Simulation summary

## Sr2TiO3F2 (P4/nmm), Ti vacancy, in the growth that favours it most
r²SCAN with HSE06 band edges results
formation energy (E_F = E_g/2): 3.68 eV

## Er2MgSe4 (No. 227), point defect Er_i, in the growth that favours it most
r²SCAN+rVV10 with HSE06 band edges results
remark: further charges may be stable
formation energy (E_F = E_g/2): -0.77 eV